First-principles data

formula & symmetry & theory & doping-limit window width [eV] \\
\hline
rhombohedral CdAlSbTe & R3m, no. 160 & derived from HSE06, and from the study of doping limits (r²SCAN+rVV10, against HSE06's band edges) & 1.09 \\
Hg2CdSeS2 & Cmc21 & derived from HSE06, and from the study of doping limits (r²SCAN+rVV10, against HSE06's band edges) & 1.39 \\